DFT results

According to GGA-PBE, monoclinic HfTiVMoO$_{8}$ [P2, #3] has a ρ$_{calc}$ of 5.559 g/cm^3, a mean nearest-neighbour (NN) spacing of 1.971 Å, a lattice constant a of 5.505 Å, a unit cell dimension b of 5.511 Å, a lattice parameter c of 5.644 Å and a lattice angle β of the conventional cell of 119.0 deg.
According to r2SCAN meta-GGA, cubic ThTi$_{2}$N$_{4}$ [Fd$\bar{3}$m, #227] has a ρ$_{calc}$ of 7.00 g/cm^3, an energy relative to competing phases of 200 meV per atom and a cohesive energy per atom of 6.48 eV atom⁻¹.
At the r2SCAN meta-GGA level, monoclinic Na$_{2}$LiBO$_{3}$ [P2$_{1}$/m, #11] shows a ρ$_{calc}$ of 2.44 g/cm^3, an energy relative to competing phases of 21 meV per atom and a cohesive energy per atom of 4.86 eV atom⁻¹.
At the r2SCAN meta-GGA level, orthorhombic MnBeB [Pnma, #62] shows a ρ$_{calc}$ of 5.20 g/cm^3, a cohesive energy per atom of 4.74 eV atom⁻¹ and a D(E$_{F}$) of 0.31 per eV per atom.
According to GGA-PBEsol, tetragonal PbFI [P4/nmm, #129] has a ρ$_{calc}$ of 7.467 g/cm^3, a mean nearest-neighbour (NN) spacing of 2.803 Å, a lattice constant a of 4.160 Å, a lattice parameter c of 9.078 Å and an average distance from the Pb site to its 4 nearest neighbors of 2.538 Å. In experiments on it, a = 4.235, c = 8.81 Å (PbFCl type).
At the r2SCAN meta-GGA level, HfNbCo3Ga [R3m] shows a ρ$_{calc}$ of 10.14 g/cm^3, a cohesive energy per atom of 5.22 eV atom⁻¹ and a D(E$_{F}$) of 0.892 per eV per atom.
At the r2SCAN+rVV10 level, Ba3CeSe7 [Imm2] shows a ρ$_{calc}$ of 5.39 g/cm^3, an energy relative to competing phases of -2 meV per atom and a cohesive energy per atom of 4.58 eV atom⁻¹.
At the GGA-PBEsol level, cubic tripotassium antimonide [Fm$\bar{3}$m, #225] shows a ρ$_{calc}$ of 2.739 g/cm^3. In experiments on it, the density is 2.59 g/cm³ (cubic, X-ray density).
According to r2SCAN meta-GGA, MgHgSiTe4 [I-4] has a ρ$_{calc}$ of 5.50 g/cm^3, an energy relative to competing phases of 23 meV per atom and a cohesive energy per atom of 2.66 eV atom⁻¹.
At the r2SCAN+rVV10 level, monoclinic magnesium indium selenide [P2$_{1}$/m, #11] shows a ρ$_{calc}$ of 4.93 g/cm^3, an energy relative to competing phases of 26 meV per atom and a cohesive energy per atom of 3.45 eV atom⁻¹.
At the GGA-PBE level, cubic U$_{3}$Co$_{3}$Sb$_{4}$ [I$\bar{4}$3d, #220] shows a ρ$_{calc}$ of 11.37 g/cm^3, an energy relative to competing phases of -98 meV per atom, a cohesive energy per atom of 4.87 eV atom⁻¹ and a D(E$_{F}$) of 1.26 per eV per atom.
At the r2SCAN+rVV10 level, orthorhombic barium monofluorophosphate [Pnma, #62] shows a ρ$_{calc}$ of 4.41 g/cm^3, an energy relative to competing phases of 6 meV per atom and a cohesive energy per atom of 5.70 eV atom⁻¹.
According to r2SCAN meta-GGA, rhombohedral Cs$_{2}$Ta$_{3}$ReO$_{12}$ [R3m, #160] has a ρ$_{calc}$ of 6.93 g/cm^3, an energy relative to competing phases of 4 meV per atom and a cohesive energy per atom of 6.41 eV atom⁻¹.
At the r2SCAN meta-GGA level, trigonal LaZn$_{2}$As$_{2}$ [P$\bar{3}$m1, #164] shows a ρ$_{calc}$ of 6.33 g/cm^3, an energy relative to competing phases of 69 meV per atom, a cohesive energy per atom of 3.33 eV atom⁻¹ and a D(E$_{F}$) of 0.34 per eV per atom.
At the r2SCAN meta-GGA level, LaRe2B2 [Fddd] shows a ρ$_{calc}$ of 11.21 g/cm^3, an energy relative to competing phases of 121 meV per atom, a cohesive energy per atom of 6.52 eV atom⁻¹ and a D(E$_{F}$) of 0.65 per eV per atom.
According to r2SCAN meta-GGA, Mn2RuO6 [P42/mnm] has a ρ$_{calc}$ of 5.85 g/cm^3, an energy relative to competing phases of -5 meV per atom and a cohesive energy per atom of 5.05 eV atom⁻¹.
At the r2SCAN+rVV10 level, trigonal Rb$_{2}$NiP [P$\bar{3}$m1, #164] shows a ρ$_{calc}$ of 3.58 g/cm^3, an energy relative to competing phases of 61 meV per atom, a cohesive energy per atom of 2.85 eV atom⁻¹ and a D(E$_{F}$) of 0.34 per eV per atom.
According to r2SCAN+rVV10, hexagonal KHf$_{3}$Bi$_{5}$ [P6/mmm, #191] has a ρ$_{calc}$ of 9.40 g/cm^3, a cohesive energy per atom of 4.02 eV atom⁻¹ and a D(E$_{F}$) of 0.49 per eV per atom.
According to r2SCAN meta-GGA, monoclinic KAu$_{3}$Te$_{2}$ [C2/m, #12] has a ρ$_{calc}$ of 9.02 g/cm^3, an energy relative to competing phases of 92 meV per atom, a cohesive energy per atom of 2.94 eV atom⁻¹ and a D(E$_{F}$) of 0.06 per eV per atom.
According to r2SCAN+U+rVV10, Cr(OH)F2·H2O [Cc] has a ρ$_{calc}$ of 2.89 g/cm^3.
At the r2SCAN meta-GGA level, cubic Li$_{2}$NiH$_{6}$ [Fm$\bar{3}$m, #225] shows a ρ$_{calc}$ of 2.02 g/cm^3, an energy relative to competing phases of 4 meV per atom and a cohesive energy per atom of 2.68 eV atom⁻¹.
According to r2SCAN+rVV10, tetragonal Zr$_{2}$Si$_{2}$TeS [P4mm, #99] has a ρ$_{calc}$ of 5.63 g/cm^3, an energy relative to competing phases of 34 meV per atom, a cohesive energy per atom of 5.65 eV atom⁻¹ and a D(E$_{F}$) of 0.11 per eV per atom.
At the r2SCAN meta-GGA level, rhombohedral RbDyO$_{2}$ [R$\bar{3}$m, #166] shows a ρ$_{calc}$ of 6.81 g/cm^3 and an energy relative to competing phases of -110 meV per atom.
According to r2SCAN+rVV10, hexagonal Zr$_{5}$Sn$_{3}$ [P6$_{3}$/mcm, #193] has a ρ$_{calc}$ of 7.47 g/cm^3, an energy relative to competing phases of -29 meV per atom, a cohesive energy per atom of 5.71 eV atom⁻¹ and a D(E$_{F}$) of 0.48 per eV per atom.
At the GGA-PBE level, rhombohedral chromic chloride [R$\bar{3}$c, #167] shows a ρ$_{calc}$ of 3.11 g/cm^3 and a cohesive energy per atom of 3.14 eV atom⁻¹. When CrCl3 (hexagonal) is measured, the density is 2.87 g/cm³ (298 K). When CrCl3 (phase not stated) is measured, the cohesive energy is 3.19 eV per atom (heats of formation).
At the r2SCAN+rVV10 level, orthorhombic TiSnS$_{3}$ [Pnma, #62] shows a ρ$_{calc}$ of 4.06 g/cm^3, an energy relative to competing phases of -1 meV per atom and a cohesive energy per atom of 4.64 eV atom⁻¹.
At the r2SCAN meta-GGA level, monoclinic ZnBeSi$_{2}$O$_{6}$ [C2, #5] shows a ρ$_{calc}$ of 3.08 g/cm^3, an energy relative to competing phases of 30 meV per atom and a cohesive energy per atom of 5.89 eV atom⁻¹.
At the r2SCAN meta-GGA level, trigonal FeCrS$_{2}$ [P$\bar{3}$m1, #164] shows a ρ$_{calc}$ of 4.75 g/cm^3, an energy relative to competing phases of 103 meV per atom, a cohesive energy per atom of 4.22 eV atom⁻¹ and a D(E$_{F}$) of 0.31 per eV per atom.
At the r2SCAN meta-GGA level, orthorhombic Ca$_{2}$Pd$_{2}$Ag [Immm, #71] shows a ρ$_{calc}$ of 6.11 g/cm^3, an energy relative to competing phases of -36 meV per atom, a cohesive energy per atom of 3.66 eV atom⁻¹ and a D(E$_{F}$) of 0.30 per eV per atom.
At the GGA-PBE level, ReB2-type tungsten diboride shows a ρ$_{calc}$ of 11.83 g/cm^3, an energy relative to competing phases of -39 meV per atom, a cohesive energy per atom of 7.33 eV atom⁻¹ and a D(E$_{F}$) of 0.11 per eV per atom. In experiments on WB2 (phase not stated), the density is 13 g/cm³.
According to r2SCAN+rVV10, hexagonal KNbTe$_{2}$ [P6$_{3}$/mmc, #194] has a ρ$_{calc}$ of 5.76 g/cm^3, an energy relative to competing phases of 42 meV per atom and a cohesive energy per atom of 3.96 eV atom⁻¹.
At the r2SCAN meta-GGA level, hexagonal Zr$_{5}$GeSb$_{3}$ [P6$_{3}$/mcm, #193] shows a ρ$_{calc}$ of 7.78 g/cm^3, an energy relative to competing phases of -21 meV per atom, a cohesive energy per atom of 5.33 eV atom⁻¹ and a D(E$_{F}$) of 0.49 per eV per atom.